DFT results

formula; space group; functional; result
Sr5Ni2Pd11; P-6m2, hexagonal; r²SCAN; "unit-cell volume (18 atoms) 345.4 Å³; volume per atom 19.19 Å³"
Cu2RhSe4; P2/m; r²SCAN; "unit-cell volume 134.1 Å³; number of atoms in the cell 7"
K2NaYI6; R3, rhombohedral; r2SCAN+SOC; "unit-cell volume (hexagonal axes) 1314 Å³; number of formula units Z 3"
Cs2BiH; Pnma, orthorhombic; r²SCAN; unit-cell volume (16 atoms) 705.1 Å³
TaNbN; P31m, trigonal; GGA-PBEsol; "unit-cell volume 118.3 Å³; number of formula units Z 3; volume per atom 13.15 Å³"
ordered Sn0.25Ge0.375Si0.375; Cm, monoclinic; r²SCAN; unit-cell volume (16 atoms) 391.3 Å³
KZnLaH6; P3m1, trigonal; MACE-MPA-0 (machine-learned potential); "unit-cell volume 101.0 Å³; number of formula units Z 1"
NiAlCrO4; P4122, tetragonal; r2SCAN+U; "unit-cell volume (28 atoms) 272.4 Å³; volume per atom 9.730 Å³"
Pd3Tl2Bi; P6/mmm, hexagonal; r2SCAN+rVV10; unit-cell volume (6 atoms) 129.6 Å³
Al6AsN5; P31m; DFT-LDA; "unit-cell volume 140.5 Å³; number of formula units Z 1; volume per atom 11.71 Å³"
Rh5Al6; Immm, orthorhombic; r²SCAN; unit-cell volume (22 atoms) 309.8 Å³
Cd2STe; R3m, rhombohedral; RPBE; "unit-cell volume (hexagonal axes) 389.0 Å³; number of formula units Z 3"